tetragonal AlAuCa (P4/nmm, tetragonal) by DFT (r2SCAN) => rigidity modulus 31.0 GPa, Young's modulus of elasticity 80.4 GPa, Poisson's coefficient ν 0.30, D_calc 6.60 g/cm3, bulk modulus B 65.5 GPa, universal anisotropy index (5G_V/G_R + K_V/K_R − 6) 0.34
orthorhombic Ga3CoY4 (Pmm2, orthorhombic) by DFT (r2SCAN) => rigidity modulus 35.1 GPa, Young's modulus of elasticity 89.9 GPa, Poisson's coefficient ν 0.28, D_calc 5.59 g/cm3, bulk modulus B 67.3 GPa, universal anisotropy index (5G_V/G_R + K_V/K_R − 6) 1.2
η-Hf3N2 (R-3m, rhombohedral) by DFT (r2SCAN) => rigidity modulus 151 GPa, Young's modulus of elasticity 370 GPa
trigonal Ga6Ti10C (P-31m, trigonal) by DFT (r2SCAN) => rigidity modulus 87.3 GPa, Young's modulus of elasticity 214 GPa, Poisson's coefficient ν 0.23, D_calc 5.71 g/cm3, bulk modulus B 130 GPa, universal anisotropy index (5G_V/G_R + K_V/K_R − 6) 0.16